First-principles data

crystal, space group, functional, result
Pb2Sn2Se2STe, No. 8, r²SCAN, unit cell volume 470.2 Å³; number of formula units Z 2
SbO2, No. 141, GGA-PBE, cell volume (12 atoms) 200.0 Å³; volume per atom 16.66 Å³
TaMo4, No. 139, HSE, unit cell volume (Z = 2) 158.8 Å³
CdMgTe2, R3m, PW91, "cell volume V (hexagonal axes, 12 atoms) 426.9 Å³"
TlScSe2, No. 140, GGA-PBEsol, volume of the unit cell (Z = 4) 431.8 Å³; volume per atom 26.99 Å³
Ag2CuAl9, No. 164, r2SCAN-L, unit cell volume (12 atoms) 190.7 Å³; volume per atom 15.89 Å³
Tl2Nb3Cl9, No. 12, r2SCAN+rVV10, cell volume 1399 Å³; number of formula units Z 4
LiCdPS4, No. 82, r2SCAN+rVV10, cell volume V 322.0 Å³; number of atoms in the cell 14; volume per atom 23.00 Å³
MgCdGa7, No. 44, GGA-PBEsol, unit cell volume (18 atoms) 328.7 Å³; volume per atom 18.26 Å³
Sn2CSi5, No. 111, SevenNet-0 (machine-learned potential), unit cell volume 160.5 Å³; number of formula units Z 1
Rh2Nb4O15, No. 15, r²SCAN, volume of the conventional unit cell (84 atoms) 974.4 Å³
CaW4O12, No. 229, r²SCAN, cell volume V 449.1 Å³; number of atoms in the cell 34; volume per atom 13.21 Å³
BaLaNi2As2, No. 164, HISS, conventional cell volume (Z = 1) 131.9 Å³
Cs2Ag4BrCl5, Amm2, GGA-PBEsol, conventional cell volume 717.4 Å³; number of formula units Z 2
Ni7Pb, No. 187, GGA-PBEsol, cell volume 94.67 Å³; number of formula units Z 1
In3Al2NP4, No. 8, HSE, volume of the conventional unit cell 420.6 Å³; number of formula units Z 2